- tetragonal GeSnSrZn2 (I4mm): LAK unit-cell volume 236.0 Å³, number of formula units Z 2
- cubic Cu7Zn16Zr6 (Fm-3m): DFT (r2SCAN) unit-cell volume 1726 Å³, number of atoms in the cell 116, volume per atom 14.88 Å³